{"formula": "ScZrTe", "sg": "P4/nmm", "xc": "r2SCAN+SOC", "unit cell volume [Å³]": 136.8, "number of formula units Z": 2, "volume per atom [Å³]": 22.79}
{"formula": "LiBiHfTiO6", "sg": "R3", "xc": "SevenNet-l3i5 (machine-learned potential)", "unit cell volume (hexagonal axes, 30 atoms) [Å³]": 375.8, "volume per atom [Å³]": 12.53}
{"formula": "InTe", "sg": "R3m", "xc": "PBE+D3(BJ)", "unit cell volume (hexagonal axes) [Å³]": 422.1, "number of atoms in the cell": 12}
{"formula": "LaCu2Zn2", "sg": "I4/mmm, #139", "xc": "AM05", "unit cell volume [Å³]": 176.7, "number of atoms in the cell": 10}